DFT results

Q: What does r2SCAN+U give for FeCrO3 (space group C2/m)?
A: The volume of the unit cell is 216.0 Å³, the number of atoms in the cell is 20 and the volume per atom is 10.80 Å³.

Q: What does r2SCAN meta-GGA give for Zn2SnS4 (zinc tin sulfide) (space group I-42m)?
A: The volume of the unit cell is 315.6 Å³ and the number of formula units Z is 2.

Task: estimate the WC result for Al4As3Sb (space group P-4m2).
Answer: volume of the unit cell 195.0 Å³, number of atoms in the cell 8 and volume per atom 24.37 Å³

Task: estimate the r2SCAN meta-GGA result for LiTaRuGe (lithium tantalum ruthenium germanide) (space group F-43m).
Answer: volume of the unit cell (Z = 4) 225.1 Å³

Q: What does PET-OMat-S (machine-learned potential) give for Zr4TiN5 (space group C2/m)?
A: The volume of the unit cell is 233.8 Å³ and the number of atoms in the cell is 20.

Q: What does r2SCAN meta-GGA give for the Ag-Cu-Al compound Ag2CuAl2 (space group I4/mmm)?
A: The volume of the unit cell (Z = 2) is 154.5 Å³.

Q: What does r2SCAN meta-GGA give for NbNaCs2OF5 (space group I4mm)?
A: The volume of the unit cell (Z = 2) is 347.8 Å³ and the volume per atom is 17.39 Å³.

Q: What does rVV10 give for orthorhombic GeS (space group Pnma)?
A: The volume of the unit cell is 177.2 Å³ and the number of atoms in the cell is 8.

Q: What does PET-OMAD-S (machine-learned potential) give for TiPd2 (space group I4/mmm)?
A: The volume of the unit cell (6 atoms) is 89.40 Å³.

Q: What does PET-OMat-S (machine-learned potential) give for Nb3TaSi8 (niobium tantalum silicide) (space group C222)?
A: The volume of the unit cell is 355.2 Å³, the number of formula units Z is 2 and the volume per atom is 14.80 Å³.

Q: What does r2SCAN+rVV10 give for TiSSe (space group C2/m)?
A: The volume of the unit cell is 248.3 Å³, the number of formula units Z is 4 and the volume per atom is 20.69 Å³.

Task: estimate the r2SCAN meta-GGA result for Al3Ga3Sb2PAs3 (space group Cm).
Answer: volume of the unit cell 582.8 Å³ and number of atoms in the cell 24

Q: What does MACE-MPA-0 (machine-learned potential) give for CaF2-type CoSi2?
A: The volume of the unit cell (Z = 4) is 155.6 Å³ and the volume per atom is 12.97 Å³.

Task: estimate the HSEsol result for C15 V2Hf (space group Fd-3m).
Answer: volume of the unit cell (24 atoms) 402.7 Å³ and volume per atom 16.78 Å³

Task: estimate the SevenNet-l3i5 (machine-learned potential) result for SiO2 (space group P6222).
Answer: volume of the unit cell (9 atoms) 126.2 Å³ and volume per atom 14.02 Å³

Q: What does r2SCAN meta-GGA give for ordered ZnSe0.8S0.2 (space group I-4)?
A: The volume of the unit cell (20 atoms) is 440.8 Å³ and the volume per atom is 22.04 Å³.

Task: estimate the r2SCAN+rVV10 result for SrCaTe4 (space group P4/nbm).
Answer: volume of the unit cell (12 atoms) 391.8 Å³ and volume per atom 32.65 Å³

Q: What does B3PW91 give for Hg3AsClI2 (space group Pm)?
A: The volume of the unit cell is 258.1 Å³, the number of atoms in the cell is 7 and the volume per atom is 36.87 Å³.

Task: estimate the r2SCAN meta-GGA result for Li5AuO4 (lithium gold oxide) (space group I-4).
Answer: volume of the unit cell 192.8 Å³, number of atoms in the cell 20 and volume per atom 9.640 Å³

Q: What does r2SCAN meta-GGA give for BaPdO3 (barium palladium oxide) (space group P63cm)?
A: The volume of the unit cell is 451.8 Å³, the number of formula units Z is 6 and the volume per atom is 15.06 Å³.

Q: What does rev-vdW-DF2 give for ordered InTe0.25Se0.25S0.5 (space group Cm)?
A: The volume of the unit cell is 480.9 Å³, the number of atoms in the cell is 16 and the volume per atom is 30.06 Å³.

Task: estimate the r2SCAN+rVV10 result for PbS (lead sulfide) (space group Cmcm).
Answer: volume of the unit cell 206.4 Å³ and number of formula units Z 4

Task: estimate the WC result for InAsO4 (space group Cmcm).
Answer: volume of the unit cell 315.6 Å³ and number of atoms in the cell 24

Q: What does HSE12s give for VTiCSi (space group P-3m1)?
A: The volume of the unit cell (8 atoms) is 93.51 Å³.

Task: estimate the PET-OMat-S (machine-learned potential) result for Co4GeSi3 (space group Pm).
Answer: volume of the unit cell 96.96 Å³, number of formula units Z 1 and volume per atom 12.12 Å³

Q: What does PET-OMat-S (machine-learned potential) give for Ta3CN2 (space group Amm2)?
A: The volume of the unit cell is 140.9 Å³ and the number of formula units Z is 2.

Q: What does r2SCAN meta-GGA give for the La-Tl-In compound LaTl2In (space group P4/mmm)?
A: The volume of the unit cell (4 atoms) is 113.3 Å³.

Task: estimate the r2SCAN+rVV10 result for Cs2EuSnCl6 (space group Fm-3m).
Answer: volume of the unit cell (Z = 4) 1381 Å³

Q: What does r2SCAN meta-GGA give for the Y-In-Al compound Y6In3Al (space group P21/m)?
A: The volume of the unit cell is 543.2 Å³ and the number of formula units Z is 2.

Task: estimate the r2SCAN meta-GGA result for Mn3NiCu2 (space group P42/mmc).
Answer: volume of the unit cell 300.2 Å³ and number of formula units Z 4

Q: What does r2SCAN+rVV10 give for NbMg3ON3 (space group Pm-3m)?
A: The volume of the unit cell (8 atoms) is 78.96 Å³.

Q: What does GGA-PBEsol give for TaMoN (tantalum molybdenum nitride) (space group P4/nmm)?
A: The volume of the unit cell (Z = 2) is 72.99 Å³.